With MS1, we obtain for SrIn [Cmcm, #63] a volume of the conventional unit cell of 284.9 Å³ and a number of atoms in the cell of 8.
With DFT-HSE06, we obtain for ZrNbAlC [P-6m2, #187] a unit cell volume of 124.9 Å³, a number of formula units Z of 2 and a volume per atom of 15.62 Å³.
With DFT-PBEsol, we obtain for K5HCl4 [R-3m, #166] a volume of the unit cell (hexagonal axes) of 869.8 Å³ and a number of formula units Z of 3.
With PET-OMat-S (machine-learned potential), we obtain for L12 PtNi3 [Pm-3m, #221] a cell volume V (4 atoms) of 48.44 Å³.
With PET-OMat-S (machine-learned potential), we obtain for SrIr2 [Fd-3m, #227] a unit cell volume (Z = 8) of 465.8 Å³ and a volume per atom of 19.41 Å³.
Calculations on α-molybdenum diboride [P6/mmm, #191] with DFT-PBE yield a cell volume V of 26.40 Å³ and a number of atoms in the cell of 3.
Calculations on rock-salt yttrium antimonide with revTPSS yield a unit cell volume of 234.1 Å³ and a number of formula units Z of 4.
With DFT-r2SCAN, we obtain for Cu3ScS3 [P-31m] a unit cell volume (Z = 2) of 226.4 Å³ and a volume per atom of 16.17 Å³.
Calculations on cubic perovskite rubidium nickel fluoride with DFT-r2SCAN yield a volume of the conventional unit cell (Z = 1) of 67.50 Å³.
With DFT-r2SCAN, we obtain for Ti5TaC6 [C2/m, #12] a cell volume V (24 atoms) of 247.4 Å³.
Calculations on ScPt2Si2 [Pbcm, #57] with DFT-r2SCAN yield a volume of the unit cell of 309.2 Å³, a number of formula units Z of 4 and a volume per atom of 15.46 Å³.
Calculations on SnGe3SeTe3 [Pm] with r2SCAN+rVV10+SOC yield a volume of the conventional unit cell (8 atoms) of 226.4 Å³.
Calculations on Mo3Al2C [P4_132, #213] with PET-MAD-S 1.6 (machine-learned potential) yield a unit cell volume of 320.3 Å³ and a number of formula units Z of 4.
With DFT-PBEsol, we obtain for Rb2Al2SiGe [Amm2, #38] (remark: doubtful: two programs disagree under PBEsol) a volume of the unit cell of 360.1 Å³, a number of atoms in the cell of 12 and a volume per atom of 30.01 Å³.
Calculations on InAl2As3 [P3m1, #156] with DFT-r2SCAN yield a unit cell volume (6 atoms) of 147.8 Å³.
Calculations on CsK2Sc(PO4)2 [P-3m1, #164] with DFT-r2SCAN yield a unit-cell volume of 206.5 Å³ and a number of atoms in the cell of 14.
With DFT-r2SCAN, we obtain for TaNi15Zn4 [P4/mmm] a unit cell volume of 224.2 Å³ and a number of atoms in the cell of 20.
Calculations on PbTiO2Se [P4/mmm, #123] with vdW-DF-cx yield a cell volume V of 81.91 Å³, a number of atoms in the cell of 5 and a volume per atom of 16.38 Å³.
With DFT-r2SCAN, we obtain for La9Pt26B10 [I4mm] a unit cell volume of 1506 Å³ and a number of formula units Z of 2.
With DFT-PBEsol, we obtain for Y2Au3Ge [Pmm2, #25] a unit-cell volume of 123.3 Å³ and a number of formula units Z of 1.
Calculations on Cd2ZnSe3 [Cm, #8] with DFT-r2SCAN yield a cell volume (Z = 2) of 320.9 Å³.
With DFT-r2SCAN, we obtain for Li2Si3B2O10 [Fdd2, #43] a unit cell volume of 1367 Å³ and a number of atoms in the cell of 136.
With DFT-PBEsol, we obtain for W3Zr4MoSi8 [Pm, #6] a unit-cell volume (16 atoms) of 249.8 Å³ and a volume per atom of 15.61 Å³.
With MACE-MPA-0 (machine-learned potential), we obtain for La3Ir7Rh2 [R-3m, #166] a unit cell volume (hexagonal axes) of 675.1 Å³, a number of formula units Z of 3 and a volume per atom of 18.75 Å³.
With DFT-HSE06, we obtain for rubidium hexafluorozirconate [P-3m1, #164] a volume of the unit cell of 162.9 Å³ and a number of atoms in the cell of 9.
Calculations on ScTiNi4Al2 [P-6m2, #187] with SevenNet-l3i5 (machine-learned potential) yield a unit cell volume of 111.4 Å³ and a number of formula units Z of 1.
With PBE+U, we obtain for cryolite-type sodium hexafluoronickelate(III) a unit cell volume of 253.8 Å³ and a number of formula units Z of 2.
With DFT-r2SCAN, we obtain for BaGeSi [P3m1, #156] a conventional cell volume of 80.34 Å³ and a number of formula units Z of 1.
With r2SCAN+rVV10, we obtain for Cs2LiInBi2 [Ibam, #72] a unit cell volume of 915.1 Å³ and a number of atoms in the cell of 24.
With MACE-MPA-0 (machine-learned potential), we obtain for tau-manganese aluminum [P4/mmm, #123] a unit-cell volume of 26.69 Å³ and a number of formula units Z of 1.
Calculations on BAl3As4 [P-43m, #215] with PET-OMat-S (machine-learned potential) yield a cell volume V (8 atoms) of 167.7 Å³.
Calculations on ZrWO5 [Pmm2, #25] with PET-OMat-S (machine-learned potential) yield a unit cell volume of 192.2 Å³ and a number of formula units Z of 2.